formula & symmetry & system & method & remark & result \\
\hline
Fe7Co & Im-3m & - & r2SCAN+DMFT at 600 K with a fixed double counting & - & magnetic-ion PDOS normalized to the total DOS at the poorer DMFT gap edge (0 when the gap is absent or determined by a wide band) 0.00 %; DMFT average long-lived local moment per Fe atom 1.82 μB \\
Ta$_2$Se$_3$ & P2$_1$/m, No. 11 & (10$\bar{1}$)-oriented surface & r2SCAN & - & work function 4.56 eV \\
C$_2$H$_6$N$_{10}$ & P$\bar{1}$, No. 2 & - & r2SCAN+rVV10 & - & a-axis hole mass m$_h$,a 3.7 m_e \\
thorium ditelluride (ThTe$_2$) & P$\bar{3}$m1, No. 164 & temperature: 300 & Boltzmann equation in PET-MAD, on a structure that the potential relaxed and DFT didn't & - & average κ$_L$ at 300 K (MLIP, BTE) 6.20 W/(m·K); lattice contribution to the thermal conductivity at 300 K, maximum over all directions (Boltzmann transport, machine-learnt potential) 9.04 W/(m·K); min. principal κ$_L$ (300 K, BTE, MLIP) 0.52 W/(m·K); highest-to-lowest directional ratio of lattice thermal conductivity κ$_l$ at 300 K obtained by solving the BTE with a machine learning potential (MLP) 17.44; directionally averaged lattice thermal conductivity κ$_L$ of the isotopically pure crystal at 300 K from the phonon BTE with an ML potential 6.27 W/(m·K); avg. phonon linewidth/frequency (300 K, BTE, ML potential) 0.99 % \\
LaRh2Zn4 & P42/mnm & - & r2SCAN & - & ⟨v_F²⟩^(1/2) 0.65 ×10⁶ m/s; electron–phonon coupling-weighted log-average phonon energy ħω_log 9.8 meV; α²F(ω)/ω-weighted RMS phonon energy 13 meV; EPC constant λ × second moment of the phonon energy ⟨ω²⟩ 64 meV²; phonon energy ħω where cumulative λ(ω) reaches λ/2 9.6 meV; phonon cutoff energy 28 meV \\
chromium(III) oxychloride (CrOCl) & - & 2D form, uniaxial strain ε$_{yy}$ = +1%, y in-plane and ⊥ shortest lattice vector & PBEsol & - & net magnetic moment μ 1.00 μ_B/atom \\
samarium oxysulfide (Sm$_2$O$_2$S) & P$\bar{3}$m1, No. 164 & 300 K & r2SCAN & - & lattice thermal conductivity 14 W/(m·K); phonon thermal conductivity of the isotopically pure crystal 15 W/(m·K); phonon thermal conductivity for a grain size of 100 nm 7.9 W/(m·K); lattice thermal diffusivity 7.2 mm²/s; constant-volume volumetric heat capacity ρc_v 2.00 MJ/(m³ K); heat-capacity-weighted anharmonic linewidth (% of frequency) 1.1 \\
zinc selenide (ZnSe) & R3m, No. 160 & - & r2SCAN & signs depend on the cell's orientation & piezoelectric charge constant (d$_{15}$) -0.6 pC/N; piezoelectric charge constant (d$_{22}$) 0.0 pC/N; piezoelectric charge constant (d$_{31}$) -0.2 pC/N; piezoelectric charge constant (d$_{33}$) 0.2 pC/N \\